## monoclinic Ca<sub>2</sub>TiTaN<sub>4</sub> (space group P2/m, No. 10)
r²SCAN results
elastic constant (C44): 148 GPa
elastic constant (C55): 146 GPa
elastic constant (C66): 153 GPa
elastic constant (C15): -12.6 GPa
elastic constant (C25): 12.4 GPa
elastic constant (C35): -0.4 GPa

## ZrTiZnN (space group Cmcm)
r²SCAN results
elastic constant (C11): 304 GPa
elastic constant (C12): 101 GPa
elastic constant (C13): 100 GPa
elastic constant (C22): 246 GPa
elastic constant (C23): 82.0 GPa
elastic constant (C33): 359 GPa

## Ba2ZnGe2OS6 (space group P-421m)
r²SCAN results
elastic constant (C11): 77.4 GPa
elastic constant (C12): 35.4 GPa
elastic constant (C13): 28.8 GPa
elastic constant (C33): 73.1 GPa
elastic constant (C44): 19.5 GPa
elastic constant (C66): 23.3 GPa

## tetragonal La<sub>3</sub>Zn<sub>2</sub> (space group I4/mmm, No. 139)
r²SCAN results
elastic constant (C11): 65.9 GPa
elastic constant (C12): 27.8 GPa
elastic constant (C13): 27.8 GPa
elastic constant (C33): 50.2 GPa
elastic constant (C44): 32.4 GPa
elastic constant (C66): 28.4 GPa

## Ti4ZnGe7 (space group I-4m2)
r²SCAN results
elastic constant (C11): 233 GPa
elastic constant (C12): 96.4 GPa
elastic constant (C13): 58.6 GPa
elastic constant (C33): 191 GPa
elastic constant (C44): 82.4 GPa
elastic constant (C66): 118 GPa

## triclinic CaCr<sub>2</sub>(P<sub>2</sub>O<sub>7</sub>)<sub>2</sub> (space group P1, No. 1)
r²SCAN+U results
elastic constant (C11): 213 GPa
elastic constant (C12): 24.2 GPa
elastic constant (C13): 52.8 GPa
elastic constant (C22): 229 GPa
elastic constant (C23): 45.0 GPa
elastic constant (C33): 164 GPa

## monoclinic Sc<sub>8</sub>Ni<sub>2</sub>Ir (space group C2/m, No. 12)
r²SCAN results
elastic constant (C11): 133 GPa
elastic constant (C12): 59.8 GPa
elastic constant (C13): 64.0 GPa
elastic constant (C22): 140 GPa
elastic constant (C23): 59.8 GPa
elastic constant (C33): 140 GPa

## tetragonal ScZr<sub>2</sub>InC (space group P4/mmm, No. 123)
r²SCAN results
elastic constant (C11): 284 GPa
elastic constant (C12): 63.2 GPa
elastic constant (C13): 54.3 GPa
elastic constant (C33): 243 GPa
elastic constant (C44): 86.4 GPa
elastic constant (C66): 73.5 GPa

## Nb3BrCl7 (space group Cm)
r²SCAN+rVV10 results
elastic constant (C11): 110 GPa
elastic constant (C12): 29.2 GPa
elastic constant (C13): 8.2 GPa
elastic constant (C22): 109 GPa
elastic constant (C23): 8.4 GPa
elastic constant (C33): 29.1 GPa

## MgGeF4 (space group C2)
r²SCAN+rVV10 and r²SCAN results
elastic constant (C11): 47.9 GPa
elastic constant (C12): 7.8 GPa
elastic constant (C13): 13.4 GPa
elastic constant (C22): 68.5 GPa
elastic constant (C23): 23.8 GPa
elastic constant (C33): 53.4 GPa

## tetragonal MgTiZn<sub>2</sub> (space group P4/mmm, No. 123)
r²SCAN results
elastic constant (C11): 143 GPa
elastic constant (C12): 40.5 GPa
elastic constant (C13): 69.3 GPa
elastic constant (C33): 105 GPa
elastic constant (C44): 88.8 GPa
elastic constant (C66): 48.6 GPa

## cubic Np<sub>2</sub>C<sub>3</sub> (space group I-43d, No. 220)
r²SCAN results
elastic constant (C11): 240 GPa
elastic constant (C12): 53.0 GPa
elastic constant (C44): 80.5 GPa

## monoclinic LaPt<sub>2</sub>Sn<sub>2</sub> (space group P2<sub>1</sub>/m, No. 11)
r²SCAN results
elastic constant (C11): 161 GPa
elastic constant (C12): 79.2 GPa
elastic constant (C13): 107 GPa
elastic constant (C22): 163 GPa
elastic constant (C23): 99.4 GPa
elastic constant (C33): 154 GPa

## monoclinic CaCu(SeO<sub>3</sub>)<sub>2</sub> (space group C2/c, No. 15)
r²SCAN results
elastic constant (C11): 69.7 GPa
elastic constant (C12): 32.1 GPa
elastic constant (C13): 39.5 GPa
elastic constant (C22): 126 GPa
elastic constant (C23): 55.2 GPa
elastic constant (C33): 107 GPa

## orthorhombic Cr<sub>2</sub>O<sub>5</sub> (space group P2<sub>1</sub>2<sub>1</sub>2<sub>1</sub>, No. 19)
r²SCAN+U results
elastic constant (C44): 45.2 GPa
elastic constant (C55): 59.5 GPa
elastic constant (C66): 48.3 GPa

## orthorhombic Ta<sub>6</sub>NbIr (space group Cmmm, No. 65)
r²SCAN results
elastic constant (C11): 322 GPa
elastic constant (C12): 169 GPa
elastic constant (C13): 171 GPa
elastic constant (C22): 308 GPa
elastic constant (C23): 195 GPa
elastic constant (C33): 277 GPa